Computed values

Task: estimate the PET-OMat-S (machine-learned potential) result for Sc$_{4}$Cu$_{3}$Pd in Cmmm.
Answer: G$_{VRH}$ 33.50 GPa, polycrystalline Young's modulus (Hill) 89.32 GPa, Voigt-Reuss-Hill Poisson ratio ν$_{VRH}$ 0.333, isotropic aggregate V$_{P}$ 4.857 km s⁻¹, transverse wave speed c$_{T}$ in a polycrystalline solid 2.430 km s⁻¹ and Θ$_{D}$ (elastic) 312.9 K

Task: estimate the HSE06 + spin-orbit coupling result for ZrBeSi in P63/mmc.
Answer: a-axis electrical conductivity per relaxation time σ/τ of the undoped material at 300 K 100 ×10¹⁸ per Ω m s, a-axis electrical conductivity per relaxation time σ/τ of the undoped material at 600 K 120 ×10¹⁸ per Ω m s, a-axis electrical conductivity per relaxation time σ/τ of the undoped material at 900 K 150 ×10¹⁸ per Ω m s, undoped electrical conductivity over relaxation time along the c axis at 300 K 120 ×10¹⁸ per Ω m s, undoped electrical conductivity over relaxation time along the c axis at 600 K 140 ×10¹⁸ per Ω m s and undoped electrical conductivity over relaxation time along the c axis at 900 K 160 ×10¹⁸ per Ω m s

Task: estimate the r2SCAN+D3(BJ) result for Mg5S4Te in R3m (remark: doubtful: it includes the strain energy of another functional's geometry).
Answer: formation energy -1.52 eV/atom

Task: estimate the r2SCAN result for Ba2SrIn2 in P4/mbm.
Answer: DOS at the Fermi level 0.87 per eV per atom

Q: What does r2SCAN give for α-yttrium trialuminide?
A: The bulk resistivity at room temperature is 15.0 μΩ cm.

Task: estimate the r2SCAN with HSE06 band edges result for Zr on Sm's site in Sr2SmSbO6 in P21/c (in the growth that favours it most).
Answer: formation energy for E$_{F}$ in the middle of the band gap -0.13 eV

Q: What does r2SCAN give for CsHgSbTe$_{3}$ in Pmn2$_{1}$?
A: The r2SCAN-BTE κ$_{l}$ ∥ a at 300 K is 0.24 W/m·K, the b-axis lattice thermal conductivity at 300 K from the Boltzmann transport equation with r2SCAN is 0.23 W/m·K, the κ$_{L}$ along c at 300 K (r2SCAN-BTE) is 0.27 W/m·K, the cutoff MFP giving half of the total lattice thermal conductivity at 300 K by the BTE with the r2SCAN meta-GGA is 20.2 nm, the directionally averaged lattice thermal conductivity κ$_{l}$ at 300 K for a monoisotopic composition (Peierls–Boltzmann equation, r2SCAN) is 0.25 W/m·K and the four-phonon (4ph) share of scattering among the phonons responsible for heat transport at 300 K from the Peierls–Boltzmann equation in r2SCAN is 16.0 %.

Q: What does PBEsol give for Ta$_{7}$Mo in P4/mmm (under biaxial strain of -1% in the (001) plane)?
A: The DOS near E$_{F}$ (about ±0.2 eV) is 1.177 states/eV per atom and the average in-plane stress (tensile positive) is -3.005 GPa.

Q: What does HSE06 give for kotulskite (palladium monotelluride) (-2.25% uniaxial strain parallel to [0001]) (remark: without LO-TO splitting)?
A: The highest optical phonon frequency at Γ is 203 1/cm.

Task: estimate the r2SCAN+U result for a RbCoMn$_{2}$O$_{6}$(0001) slab in P-31m.
Answer: surface energy 0.42 J/m²

Q: What does r2SCAN+U shifted to the HSE06 gap give for LiLuMnO3 in Cmcm?
A: The n (E ∥ a, λ = 589 nm) is 2.00, the refractive index at 589 nm for light polarized along b is 1.80 and the RI at 589 nm (along c) is 1.99.

Q: What does HSE06 give for Ba$_{2}$GaAl in R3m (under biaxial strain of +4.5% in the (0001) plane)?
A: The E$_{strained}$ − E$_{unstrained}$ is 32.56 meV atom⁻¹ and the average in-plane stress (tensile positive) is 2.557 GPa.

Task: estimate the r2SCAN result for Ba$_{3}$MgO$_{4}$ in Amm2.
Answer: formation energy -2.59 eV/atom

Q: What does r2SCAN with HSE06 band edges give for an O dopant on a Te site in wurtzite beryllium telluride in P6$_{3}$mc?
A: The (2-/0) thermodynamic transition level above the valence band edge is 1.75 eV and the (2-/0) thermodynamic transition level below the conduction band edge is 1.16 eV.

Q: What does r2SCAN give for Chevrel-phase DyMo$_{6}$Se$_{8}$?
A: The ρλ product along the least favorable axis is 104 ×10⁻¹⁶ Ω m².

Task: estimate the r2SCAN result for Heusler Ru2HfSn in Fm-3m.
Answer: Ru 4d projected DOS at the Fermi level (states/eV per Ru atom) 0.064, Hf 5d projected DOS at the Fermi level (states/eV per Hf atom) 0.005, Sn 5s projected DOS at the Fermi level (states/eV per Sn atom) 0.00 and Sn 5p projected DOS at the Fermi level (states/eV per Sn atom) 0.005

Task: estimate the r2SCAN result for Cs$_{3}$K$_{2}$PuF$_{9}$ in P-3m1.
Answer: formation energy -3.27 eV/atom

Task: estimate the r2SCAN+rVV10 result for Ta (110) on Cu$_{2}$CdGeSe$_{4}$ (001) (remark: this method failed a lab check: work of separation).
Answer: work of separation W$_{sep}$ 2.89 J/m²

Task: estimate the r2SCAN+rVV10 with HSE06 band edges result for P-3m1 Pr2O3(01-11) on Fd-3m Ge(111), fit 2 (remark: 4f levels left out).
Answer: valence band offset (film relative to the substrate) -3.46 eV and conduction band offset (film relative to the substrate) 1.06 eV

Task: estimate the r2SCAN+rVV10 result for Cu$_{2}$GaAlTe$_{4}$ in I-42m.
Answer: vibrational free energy F$_{vib}$ at T = 50 K 26 meV atom⁻¹, vibrational free energy F$_{vib}$ at T = 100 K 21 meV atom⁻¹, vibrational free energy F$_{vib}$ at T = 200 K -3 meV atom⁻¹, vibrational free energy F$_{vib}$ at T = 298 K -37 meV atom⁻¹, vibrational free energy F$_{vib}$ at T = 600 K -187 meV atom⁻¹ and vibrational free energy F$_{vib}$ at T = 1000 K -444 meV atom⁻¹

Q: What does r2SCAN+U give for Cu$_{2}$InRuO$_{6}$ in C2/c?
A: The calculated minimum vertical gap between the valence and conduction bands is 0.59 eV.

Task: estimate the r2SCAN+rVV10 with HSE06 band edges result for a PbI$_{2}$/WS$_{2}$ van der Waals heterostructure.
Answer: conduction band offset (top layer relative to the bottom layer) -0.443 eV

Q: What does r2SCAN give for a random alloy of Hf0.25Zr0.75SiO4 in I41/amd?
A: The formation energy is -3.43 eV/atom.

Task: estimate the r2SCAN+rVV10 result for Rb$_{3}$NdAc$_{2}$S$_{6}$ in C2/m.
Answer: principal EFG component V$_{zz}$ at the Ac site 15.7 ×10²¹ V/m² and EFG asymmetry (Ac) 0.01

Q: What does r2SCAN+U give for wurtzite CoO in P63mc?
A: The average phonon frequency of the Co atoms is 200 1/cm and the average phonon frequency of the O atoms is 442 1/cm.

Q: What does HSE06 give for Sc$_{4}$Ti$_{2}$Ge$_{3}$N$_{3}$ in C2/c?
A: The calculated electronic band gap is 0.00 eV.

Q: What does r2SCAN shifted to the HSE06 gap + spin-orbit coupling give for Sr$_{2}$IF$_{3}$ in C2/m?
A: The long-wavelength index of refraction is 1.72, the high-frequency dielectric constant ε$_{∞}$ is 2.96, the real part of the complex refractive index at 589 nm is 1.75, the Δn (long-wavelength limit) is 0.046, the 589 nm birefringence is 0.053 and the Abbe's number is 33.

Task: estimate the r2SCAN result for SiB$_{2}$S$_{3}$ in Im-3.
Answer: formation energy -0.56 eV/atom

Task: estimate the r2SCAN+U result for WO$_{2}$F in C2/c.
Answer: closest W–O contact distance 1.84 angstrom and closest W–F contact distance 2.03 angstrom

Q: What does r2SCAN give for an Y$_{3}$MgZn$_{4}$(10-11) slab in R-3m (top layer half a plane of Mg, then Zn)?
A: The surface energy is 1.32 J/m².

Q: What does r2SCAN give for Sr$_{4}$LaMg$_{5}$ in P4/mmm?
A: The average Bader volume of Sr is 25.6 Å3, the average Bader volume of La is 34.7 Å3 and the average Bader volume of Mg is 44.3 Å3.

Q: What does PBEsol give for Co$_{2}$Ag$_{2}$Cu in I4mm?
A: The average volume per atom is 13.2 Å³ per atom.